r2SCAN+rVV10 run on WMo2Te4Se2 (P3m1) finished: energy offset between the first and second valence bands = 0.15 eV
r2SCAN+U shifted to the HSE06 gap run on CaCe(CO3)2F (C2/c) finished: zero-frequency electronic refractive index = 1.64, high-frequency dielectric constant ε_∞ = 2.69, refractive index at 589 nm = 1.65, optical birefringence (λ → ∞) = 0.082, birefringence Δn at 589 nm = 0.085, V-number = 79
r2SCAN+U run on rhombohedral CoZn2F6 (R3, no. 146) finished: hull distance = 72 meV/atom, ρ = 4.53 g/cm³
HSE06 hybrid DFT run on cubic AlNaRbCsH6 (F-43m, no. 216), +1% biaxial (001) strain at constant perpendicular cell length finished: theoretical smallest direct gap = 3.535 eV
r2SCAN meta-GGA run on Mg3CuAg2 (P4/mmm) finished: N(E_F) = 0.26 per eV per atom
r2SCAN+U+rVV10 run on monoclinic TiSrTlBr6 (Cc, no. 9) finished: intralayer electron effective mass = 12 m0, density of states effective mass for electrons = 7.3 m0, effective conduction band density of states (300 K) = 4.9e+20 cm⁻³, CB1–CB2 separation within the CBM spin channel = 0.00 eV, separation between E_c↑ and E_c↓ = 0.66 eV, hole mass = 10 m0
r2SCAN+rVV10 run on C12H14N2O7S (P-1) finished: cell volume per atom = 9.2 Å³/atom
r2SCAN meta-GGA run on Ge5Te6 (R-3m) finished: a-axis resistivity at 300 K = 88 micro-ohm cm, resistivity ρ_c at T = 300 K = 180 micro-ohm cm
r2SCAN meta-GGA run on film of Zr0.6Tm0.4O1.8 on 4H-SiC (remark: a learned potential made the glass) finished: ρ (insulator) = 6.570 g/cm³, gate dielectric optical permittivity ε_opt = 4.123
PET-OMAD-S (machine-learned potential) run on tetragonal GaInZnTe4 (I-4, no. 82) finished: bulk modulus K = 31 GPa
EAM (force field) run on tetragonal AlW4Ti5 (P4/mmm, no. 123) finished: bulk modulus K = 178 GPa
r2SCAN+U run on trigonal IrFeYO6 (P-31c, no. 163) finished: number of electrons in occupied 2p states per O atom = 4.9, centroid of the occupied O 2p PDOS (E_VBM = 0) = -3.24 eV
r2SCAN+rVV10 with HSE06 band edges run on monoclinic BaGeSiS4 (P21/m, no. 11), substitutional Pm impurity at the Ge site, growth conditions most conducive to defect formation finished: E_form (E_F at midgap) = 1.48 eV
r2SCAN meta-GGA run on D023 Pd3Mn, under biaxial strain of -4.5% in the (001) plane finished: magnetic moment per atom = 1.20 Bohr magnetons per atom
r2SCAN+rVV10 run on Rb2SnBrCl5 (I4mm) finished: density of states effective mass for electrons = 0.46 m0, effective conduction band density of states (300 K) = 7.7e+18 cm⁻³, energy distance from the lowest conduction band to the next = 3.54 eV, hole mass = 1.7 m0, effective hole mass for density of states calculations = 4.3 m0, N_v at 300 K = 2.2e+20 cm⁻³
r2SCAN + SOC run on triclinic ordered Ag2Te0.75Se0.25 (P1, no. 1), n-type carriers (remark: The undoped crystal's own electrons and holes change the coefficient by 10 μV/K or more up to 10¹⁹ per cm³ at 600 K and up to 10¹⁹ at 900 K, and the second set's often at heavier doping and lower temperature too. Those values hang on the gap, and on giving electrons and holes the same relaxation time. r2SCAN usually makes a gap too narrow. HSE06 gives these bands a gap of 0.56 eV) finished: thermopower S with 1e+18 carriers/cm³ at 900 K = -122 uV/K, thermopower S with 1e+19 carriers/cm³ at 900 K = -160 uV/K, thermopower S with 1e+20 carriers/cm³ at 900 K = -101 uV/K
r2SCAN meta-GGA run on tetragonal Ni7TaP2 (I4/mmm, no. 139) finished: interband ε_2 at 3 eV = 17, interband ε_2 at 5 eV = 7.0
r2SCAN+rVV10 run on BiGaSe3 (P21/m) finished: mean Bi Bader volume = 25.4 Å³, mean Ga Bader volume = 14.8 Å³, mean Se Bader volume = 35.8 Å³
r2SCAN meta-GGA run on orthorhombic PdRh3Co2 (Cmcm, no. 63) finished: cell volume per atom = 13.3 Å³/atom
r2SCAN meta-GGA run on tetragonal Mn4NdSi2 (P42/mnm, no. 136) finished: formation energy from the elements = -0.46 eV per atom
r2SCAN+rVV10 run on monoclinic vanadium diselenide (C2/m, no. 12) finished: V local moment = 1.26 μB, Se local moment = -0.13 μB
r2SCAN+rVV10 shifted to the HSE06 gap run on C49H26 (P1) finished: theoretical absorption onset energy minus bandgap = 0.07 eV, theoretical maximum power conversion efficiency of a 0.5 μm thick solar cell from direct absorption = 14.6 %
r2SCAN meta-GGA run on tetragonal Mn4HfP2 (P42/mnm, no. 136) finished: density of states at the Fermi energy including spin-orbit interaction = 0.73 per eV per atom, SOC-corrected cohesive energy = 4.31 eV per atom
HISS run on monoclinic AlSc2Y3N6 (C2/m, no. 12) finished: theoretical E_gap = 1.76 eV
r2SCAN meta-GGA run on cubic YCaBaSbO6 (F-43m, no. 216) finished: unsigned quadrupole coupling constant (QCC) of O = 3.34 MHz, highest nuclear quadrupole resonance frequency of oxygen = 0.961 MHz
r2SCAN with HSE06 band edges run on tetragonal ZnBa3ON2 (P4/mmm, no. 123), vacancy on the Ba sublattice, Wyck. 1a, frac. coords. 0 0 0 finished: ε(0/−) − E_v = 0.00 eV, E_c − ε(0/−) = 1.29 eV, ε(−/2−) − E_v = 0.01 eV, E_c − ε(−/2−) = 1.28 eV
r2SCAN meta-GGA run on LaGe5 (Immm) finished: stiffness coefficient c44 = 35.4 GPa, stiffness coefficient c55 = 43.1 GPa, stiffness coefficient c66 = 43.2 GPa
r2SCAN meta-GGA run on tetragonal GaZnHfSc (P4mm, no. 99) finished: number of electrons in occupied 4s states per Ga atom = 1.2, occupied Ga 4s band center relative to the Fermi level = -7.04 eV, number of electrons in occupied 4p states per Ga atom = 2.5, occupied Ga 4p band center relative to the Fermi level = -2.98 eV
r2SCAN meta-GGA run on rhombohedral Mo6SrS8 (R-3, no. 148) finished: formation energy from the elements = -1.06 eV per atom
r2SCAN meta-GGA run on tetragonal Al2Cu5Mg (P4/mmm, no. 123) finished: worst-axis resistivity scaling figure of merit ρ_0 × λ = 9.76 ×10⁻¹⁶ Ω m²
r2SCAN meta-GGA run on CrRh4Zn3 (Pmmm) finished: N(E_F) = 0.56 per eV per atom
r2SCAN meta-GGA run on Y12Cu5Bi (Immm) finished: ρ = 5.59 g/cm³